When C11H9N3O4 (space group P21/m) is calculated with r2SCAN+rVV10, the electron mass (along c) is 2.5 m_e and the electron mass (along b) is 8.6 m_e.

When BiScTe3 (space group R3m) is calculated with r2SCAN+rVV10, the electron mass (in the ab plane) is 1.3 m_e and the electron mass (along c) is 0.93 m_e.

When K2La2S6Sn (space group C2/m) is calculated with r2SCAN+rVV10, the electron mass (along b) is 0.63 m_e, the electron mass (at 2° from a) is 0.65 m_e and the electron mass (at 2° from the normal to the ab plane) is 8.2 m_e.

When Bi2O5Zn (space group Pbca) is calculated with r2SCAN meta-GGA, the electron mass (along a) is 0.41 m_e, the electron mass (along c) is 0.43 m_e and the electron mass (along b) is 0.45 m_e.

We ran r2SCAN meta-GGA on Be2F8SrZn (space group C2/m) and found that its electron mass (along b) is 0.60 m_e, its electron mass (along [101]) is 0.62 m_e and its electron mass (at 4° from [10−1]) is 0.63 m_e.

We ran r2SCAN meta-GGA on F7Np2Rb (space group Cmmm) and found that its electron mass (along c) is 0.60 m_e, its electron mass (along a) is 0.66 m_e and its electron mass (along b) is 0.69 m_e.

We ran r2SCAN+rVV10 on GeRb4S6Si (space group Cm) and found that its electron mass (at 21° from [101]) is 0.92 m_e, its electron mass (along b) is 0.95 m_e and its electron mass (along [10−1]) is 4.6 m_e.

We ran r2SCAN meta-GGA on Ag3As2O8 (space group P21/c) and found that its electron mass (along b) is 2.3 m_e, its electron mass (at 15° from a) is 2.5 m_e and its electron mass (at 15° from the normal to the ab plane) is 11 m_e.

When F6FeHf (space group P-1) is calculated with r2SCAN+U, the electron mass (at 2° from a) is 11 m_e and the electron mass (at 18° from the normal to the ab plane) is 33 m_e.

When CdZrWO6 (space group P42nm) is calculated with r2SCAN meta-GGA, the electron mass (in the ab plane) is 1.6 m_e and the electron mass (along c) is 1.8 m_e.

We ran r2SCAN+rVV10 on GaHSSi2 (space group R3m) and found that its electron mass (in the ab plane) is 0.22 m_e and its electron mass (along c) is 0.39 m_e.

We ran r2SCAN meta-GGA on BaNbO6SrY (space group P-1) and found that its electron mass (at 3° from [110]) is 0.62 m_e, its electron mass (at 2° from c) is 0.79 m_e and its electron mass (along [1−10]) is 3.7 m_e.